{"compound": "CaCdCu4Si2Te8", "space_group": "Amm2", "method": "r2SCAN", "unit cell volume (32 atoms) [Å³]": 924.5, "volume per atom [Å³]": 28.89}
{"compound": "In2Nb5", "space_group": "C2/m", "method": "PBEsol", "cell volume [Å³]": 258.9, "number of atoms in the cell": 14}
{"compound": "GeSi3", "space_group": "Cmcm", "method": "GFN1-xTB (tight binding)", "volume of the unit cell [Å³]": 361.2, "number of formula units Z": 4}
{"compound": "C3In3Sc", "space_group": "P6_3/mmc", "method": "r2SCAN", "unit cell volume [Å³]": 216.5, "number of atoms in the cell": 14, "volume per atom [Å³]": 15.46}
{"compound": "cubic perovskite BaMoO3", "method": "PBEsol", "unit cell volume (5 atoms) [Å³]": 64.54}
{"compound": "In3SSe2", "space_group": "Cm", "method": "LDA", "unit cell volume [Å³]": 652.0, "number of formula units Z": 4}
{"compound": "BiMgSe2I", "space_group": "C2/m", "method": "r²SCAN+rVV10", "cell volume [Å³]": 559.6, "number of formula units Z": 4}
{"compound": "LaO2SeTi", "space_group": "P4/mmm", "method": "LDA", "unit cell volume (Z = 1) [Å³]": 77.76}
{"compound": "Au", "space_group": "R-3m", "method": "PBEsol", "volume of the unit cell (hexagonal axes, 9 atoms) [Å³]": 153.2}
{"compound": "Al2Ga4LuYb", "space_group": "P4/mmm", "method": "r2SCAN", "cell volume (Z = 1) [Å³]": 144.2, "volume per atom [Å³]": 18.03}
{"compound": "Zr2CS MAX phase", "space_group": "P63/mmc", "method": "PET-OMat-S (machine-learned potential)", "volume of the unit cell [Å³]": 124.2, "number of formula units Z": 2, "volume per atom [Å³]": 15.52}
{"compound": "ZnNiO2", "space_group": "P4/mmm", "method": "r²SCAN+U", "volume of the conventional unit cell (4 atoms) [Å³]": 37.72, "volume per atom [Å³]": 9.430}
{"compound": "Tl3Ca2OsO6", "space_group": "C2/m", "method": "r2SCAN", "unit-cell volume [Å³]": 374.6, "number of formula units Z": 2}
{"compound": "CuNi", "space_group": "P4/nmm", "method": "EAM (force field)", "unit-cell volume (Z = 2) [Å³]": 45.90}
{"compound": "B4OsY", "space_group": "Pbam", "method": "r²SCAN+rVV10", "volume of the unit cell [Å³]": 243.6, "number of atoms in the cell": 24}
{"compound": "BiCdNaSr", "space_group": "F-43m", "method": "HSEsol", "unit cell volume (Z = 4) [Å³]": 481.1}
{"compound": "Cu7LiO4", "space_group": "C2/m", "method": "PBEsol", "cell volume V [Å³]": 298.0, "number of formula units Z": 2}
{"compound": "Fe3GaGe2", "space_group": "Cmmm", "method": "SevenNet-l3i5 (machine-learned potential)", "unit-cell volume (12 atoms) [Å³]": 175.0}
{"compound": "BrF4K", "space_group": "I4/mcm", "method": "LDA", "volume of the unit cell (24 atoms) [Å³]": 381.8}
{"compound": "TaNi", "space_group": "P4/nmm", "method": "r2SCAN", "unit cell volume [Å³]": 57.01, "number of formula units Z": 2}
{"compound": "Hf2O6SnSr", "space_group": "P4/mmm", "method": "SevenNet-0 (machine-learned potential)", "volume of the conventional unit cell [Å³]": 142.0, "number of atoms in the cell": 10}
{"compound": "Al5BNP3As2", "space_group": "Pm", "method": "HSE06", "volume of the unit cell (12 atoms) [Å³]": 211.2}
{"compound": "CuFe2K3O5", "space_group": "P1", "method": "r²SCAN+rVV10", "cell volume V [Å³]": 179.5, "number of formula units Z": 1}
{"compound": "Cd5S5TeZn", "space_group": "P3m1", "method": "r2SCAN", "conventional cell volume [Å³]": 309.2, "number of formula units Z": 1}
{"compound": "MgS", "space_group": "P4_2/mnm", "method": "BEEF-vdW", "unit cell volume [Å³]": 193.1, "number of formula units Z": 4, "volume per atom [Å³]": 24.13}
{"compound": "Al3In2NP4", "space_group": "R3m", "method": "PET-MAD-S 1.6 (machine-learned potential)", "unit-cell volume (hexagonal axes, 30 atoms) [Å³]": 610.0, "volume per atom [Å³]": 20.33}
{"compound": "AlZn2Zr", "space_group": "P4/mmm", "method": "r2SCAN", "volume of the unit cell [Å³]": 66.08, "number of formula units Z": 1}
{"compound": "Fe3Ni5", "space_group": "P2/m", "method": "EAM (force field)", "unit cell volume (8 atoms) [Å³]": 89.15, "volume per atom [Å³]": 11.14}
{"compound": "MgGa2SiN4", "space_group": "I-42m", "method": "HSE06", "conventional cell volume (Z = 2) [Å³]": 174.9, "volume per atom [Å³]": 10.93}
{"compound": "Cs2Ge3Pt", "space_group": "P-62m", "method": "r2SCAN", "cell volume V [Å³]": 201.3, "number of atoms in the cell": 6}
{"compound": "CdMg2S4Zn", "space_group": "P4mm", "method": "PBE", "conventional cell volume [Å³]": 147.4, "number of formula units Z": 1}
{"compound": "Ge4SiSn", "space_group": "C2", "method": "GFN1-xTB (tight binding)", "conventional cell volume [Å³]": 537.8, "number of formula units Z": 4, "volume per atom [Å³]": 22.41}